Simulation summary

| Formula | Symmetry | Theory | Result |
|---|---|---|---|
| LaPrN2 | P3m1 | r2SCAN meta-GGA | volume of the conventional unit cell 85.24 Å³; number of atoms in the cell 4; volume per atom 21.31 Å³ |
| InAlP2 | I-42d | MS2 | volume of the conventional unit cell 365.1 Å³; number of formula units Z 4 |
| Cd2Mg2S3Se | Pmm2 | HISS+SOC | volume of the conventional unit cell 196.6 Å³; number of formula units Z 1 |
| Ga2AsSb | Pmm2 | r2SCAN meta-GGA | volume of the conventional unit cell 308.3 Å³; number of atoms in the cell 12 |